Computed values

* Ge3N2O3 in Cmc21: DFT (PBE) conventional cell volume (32 atoms) 359.5 Å³
* YCo3B2 in P6/mmm: DFT (PBE) conventional cell volume (Z = 1) 65.34 Å³
* Ir19Al16Si26 (iridium aluminum silicide) in C2: r2SCAN meta-GGA conventional cell volume 1837 Å³, number of formula units Z 2
* Cs4Au3Sn in I-43m: r2SCAN meta-GGA conventional cell volume (64 atoms) 3072 Å³
* Li4IrH3 (lithium iridium hydride) in P-6m2: r2SCAN meta-GGA conventional cell volume 71.76 Å³, number of formula units Z 1, volume per atom 8.970 Å³
* CdCN2 in R-3m: DFT (PBEsol) conventional cell volume (hexagonal axes) 156.2 Å³, number of atoms in the cell 12
* Zn8SSe2Te5 in Pmm2: Stillinger-Weber (force field) conventional cell volume (16 atoms) 414.4 Å³
* Mg2Cd3S4Se in R3m: DFT (PBEsol) conventional cell volume (hexagonal axes) 734.8 Å³, number of atoms in the cell 30
* calcium fluoride in P42/mnm: PET-MAD-S 1.6 (machine-learned potential) conventional cell volume 95.51 Å³, number of formula units Z 2, volume per atom 15.92 Å³
* FeMnLiNi in Pmmm: DFT (PBE) conventional cell volume (4 atoms) 48.69 Å³
* ordered LuIn0.5Ga0.5 in P4/mmm: HSE06 hybrid DFT conventional cell volume 93.39 Å³, number of atoms in the cell 4
* Ga3AlBN5 in R3m: r2SCAN meta-GGA conventional cell volume (hexagonal axes, Z = 3) 304.2 Å³
* Sc2CrH6 (scandium chromium hydride) in Fm-3m: PET-OMat-S+D3(BJ) (machine-learned potential) conventional cell volume 271.3 Å³, number of atoms in the cell 36
* Bi12WMo3Te2O36 in P1: r2SCAN meta-GGA conventional cell volume 736.0 Å³, number of formula units Z 1
* Mg2Si3Te4S4 in I-42m: r2SCAN+rVV10 conventional cell volume 842.4 Å³, number of atoms in the cell 26
* Hg2CdSe3 in Cc: r2SCANh conventional cell volume (Z = 4) 697.7 Å³
* CrVICl3 in C2/c: r2SCAN+U+rVV10 conventional cell volume (24 atoms) 622.6 Å³
* sphalerite zinc telluride: r2SCAN+rVV10 conventional cell volume (Z = 4) 225.0 Å³, volume per atom 28.12 Å³
* IrCoCdSi (iridium cobalt cadmium silicide) in P4mm: PET-OMat-S (machine-learned potential) conventional cell volume 56.18 Å³, number of formula units Z 1
* HfPt2Se5Te in Cm: SCAN+rVV10 conventional cell volume 434.6 Å³, number of atoms in the cell 18
* PtPbBiO6 in P312: DFT (PBEsol) conventional cell volume 126.0 Å³, number of formula units Z 1, volume per atom 14.01 Å³
* In3P2 in P3m1: r2SCAN+rVV10 conventional cell volume (20 atoms) 522.2 Å³
* Sc3TiN4 (scandium titanium nitride) in Pm-3m: SevenNet-0 (machine-learned potential) conventional cell volume (8 atoms) 88.01 Å³
* Sc3Tl2InTe6 in C2/m: r2SCAN meta-GGA conventional cell volume 757.1 Å³, number of formula units Z 2
* HgAl2SiO6 in P-3m1: MACE-MPA-0+D3(BJ) (machine-learned potential) conventional cell volume 110.4 Å³, number of formula units Z 1, volume per atom 11.04 Å³
* Hf2Pd3Ag intermetallic in P4mm: HSE06 hybrid DFT conventional cell volume (Z = 1) 103.8 Å³, volume per atom 17.29 Å³
* LuTiNi11 intermetallic in Imm2: DFT (PBE) conventional cell volume 316.2 Å³, number of atoms in the cell 26, volume per atom 12.16 Å³
* Pt2CoAl3 intermetallic in P4/mmm: DFT-LDA conventional cell volume 78.17 Å³, number of formula units Z 1
* Pd6InSn intermetallic in P-6m2: r2SCAN meta-GGA conventional cell volume (8 atoms) 128.6 Å³, volume per atom 16.07 Å³
* HfSnSe4 in C2/m: BEEF-vdW conventional cell volume (12 atoms) 348.7 Å³, volume per atom 29.06 Å³
* V6CrOs3Ru2 intermetallic in Immm: HSE06 hybrid DFT conventional cell volume (Z = 2) 312.8 Å³
* IrZn7 intermetallic in Fm-3m: r2SCAN meta-GGA conventional cell volume 440.3 Å³, number of formula units Z 4